Computed values

Bi6TeO12 in R-3, #148, temperature: 900, carriers: electrons, doping: 19 / r2SCAN / mobility of electrons at 900 K by AMSET along the second-best axis 1 cm²/(V s) / share of polar phonons in the pure crystal's scattering of electrons at 900 K 94 % / rate at which polar phonons scatter electrons in the pure crystal at 900 K 837.8 per ps / mobility with 10¹⁹ electrons per cm³ at 900 K by AMSET 1 cm²/(V s) / conductivity with 10¹⁹ electrons per cm³ at 900 K by AMSET 2 S/cm / peak power factor with electrons at 900 K by AMSET along the best axis 3.5 μW/(cm K²)